Simulation summary

| compound | space group | functional | thermal expansion coefficient along the a axis at 300 K [ppm/K] | linear thermal expansion coefficient α_b at 300 K [ppm/K] | α_c(300 K) [ppm/K] |
|---|---|---|---|---|---|
| ZnIn2SnO6 | R3 | r2SCAN meta-GGA | 6.4 | 6.4 | 9.8 |
| ZnGaAlO4 | Imma, no. 74 | r2SCAN meta-GGA | 6.3 | 5.7 | 6.7 |